- NaCu(CO<sub>3</sub>)(SO<sub>4</sub>) (#4): r2SCAN+rVV10 total magnetic moment per formula unit 0.00 μB
- thallium manganese fluoride (Tl<sub>2</sub>MnF<sub>4</sub>) (#139): r2SCAN (remark: other calculations of this phase find no net moment) total magnetic moment per formula unit 5.00 μB
- Na2TiTeO6 (R-3): r2SCANh total magnetic moment per formula unit 0.00 μB
- B3 MgO: r2SCAN+rVV10 total magnetic moment per formula unit 0.00 μB